First-principles data

Task: estimate the PBEsol result for La4Y4SnGe3N2 (space group No. 38).
Answer: unit-cell volume 690.3 Å³ and number of formula units Z 2

Task: estimate the rVV10 result for ZrCu (space group No. 129).
Answer: unit-cell volume (Z = 2) 71.51 Å³

Q: What does r2SCAN give for lanthanum niobate (LaNbO4) (space group No. 36)?
A: The unit-cell volume is 328.3 Å³ and the number of atoms in the cell is 24.

Q: What does PET-OMat-S (machine-learned potential) give for YTiGe (space group No. 129)?
A: The unit-cell volume is 126.4 Å³ and the number of formula units Z is 2.

Q: What does r²SCAN+rVV10 give for Ba5Ga2 (space group No. 72)?
A: The unit-cell volume (Z = 4) is 1132 Å³ and the volume per atom is 40.43 Å³.

Q: What does r2SCAN give for gamma-copper(I) iodide (space group No. 216)?
A: The unit-cell volume (Z = 4) is 218.5 Å³.

Q: What does SCAN give for Mg2Pb2SSe3 (space group P3m1)?
A: The unit-cell volume is 247.7 Å³, the number of formula units Z is 1 and the volume per atom is 30.96 Å³.

Q: What does rev-vdW-DF2 give for Sb2S2Se (space group No. 160)?
A: The unit-cell volume (hexagonal axes, 15 atoms) is 376.8 Å³.

Task: estimate the MACE-MPA-0 (machine-learned potential) result for Ga2AsSb (space group C2/m).
Answer: unit-cell volume 171.4 Å³ and number of atoms in the cell 8

Q: What does r2SCAN give for Zr2Mn3Al9 (space group Cmcm)?
A: The unit-cell volume is 889.3 Å³, the number of atoms in the cell is 56 and the volume per atom is 15.88 Å³.

Task: estimate the SevenNet-l3i5 (machine-learned potential) result for hafnium dichloride (HfCl2) (space group No. 225).
Answer: unit-cell volume (12 atoms) 248.9 Å³

Task: estimate the PBEsol result for IrCo8 (space group No. 139).
Answer: unit-cell volume (18 atoms) 196.2 Å³

Task: estimate the SevenNet-l3i5 (machine-learned potential) result for Li2NbPO6 (space group No. 146).
Answer: unit-cell volume (hexagonal axes, Z = 3) 299.9 Å³ and volume per atom 9.995 Å³

Task: estimate the r2SCAN result for Ca2RhCu3 (space group No. 166).
Answer: unit-cell volume (hexagonal axes, Z = 3) 302.6 Å³ and volume per atom 16.81 Å³

Q: What does PBEsol give for BiTe3 (space group No. 123)?
A: The unit-cell volume is 127.9 Å³ and the number of atoms in the cell is 4.

Q: What does r2SCAN give for AgTiF6 (space group No. 2)?
A: The unit-cell volume is 110.8 Å³ and the number of atoms in the cell is 8.

Task: estimate the r2SCAN result for Cd2SnGeP4 (space group No. 82).
Answer: unit-cell volume 383.0 Å³ and number of formula units Z 2

Task: estimate the r2SCAN result for Ni4BGe (space group No. 123).
Answer: unit-cell volume (6 atoms) 67.28 Å³

Q: What does HSE06 give for AgCd2AlO4 (space group No. 121)?
A: The unit-cell volume is 230.5 Å³, the number of atoms in the cell is 16 and the volume per atom is 14.41 Å³.

Task: estimate the HSE06 result for barium arsenate (Ba3(AsO4)2) (space group No. 166).
Answer: unit-cell volume (hexagonal axes, 39 atoms) 619.7 Å³ and volume per atom 15.89 Å³

Task: estimate the PBE+D3 result for bismuth telluride (Bi2Te3) (space group No. 166).
Answer: unit-cell volume (hexagonal axes, Z = 3) 517.1 Å³

Q: What does PET-OMat-S (machine-learned potential) give for AuAl3P4 (space group P3m1)?
A: The unit-cell volume (8 atoms) is 169.0 Å³.

Q: What does PBE+U give for spinel cadmium chromite (space group No. 227)?
A: The unit-cell volume (56 atoms) is 674.2 Å³.

Task: estimate the PBEsol result for TiNbRu2 (space group No. 123).
Answer: unit-cell volume (Z = 1) 58.96 Å³

Q: What does HSE06+D3 give for tin selenide (SnSe) (space group No. 62)?
A: The unit-cell volume (Z = 4) is 201.0 Å³.

Q: What does r2SCAN give for orthorhombic zinc silicon nitride (space group No. 33)?
A: The unit-cell volume is 164.4 Å³, the number of formula units Z is 4 and the volume per atom is 10.27 Å³.

Q: What does PBEsol give for spinel cadmium indate (space group No. 227)?
A: The unit-cell volume is 776.2 Å³, the number of formula units Z is 8 and the volume per atom is 13.86 Å³.

Q: What does r2SCAN give for H2O (space group Pn-3m)?
A: The unit-cell volume (Z = 2) is 24.48 Å³.

Q: What does r2SCAN give for Ru3RhAl4 (space group No. 69)?
A: The unit-cell volume is 423.2 Å³ and the number of formula units Z is 4.

Q: What does LDA give for AlGaAs2 (space group No. 26)?
A: The unit-cell volume (8 atoms) is 178.8 Å³.

Task: estimate the LDA result for CuSbCl4 (space group No. 10).
Answer: unit-cell volume (6 atoms) 133.9 Å³

Task: estimate the r²SCAN+rVV10 result for Cs2Li3Br5 (space group No. 12).
Answer: unit-cell volume 607.0 Å³ and number of formula units Z 2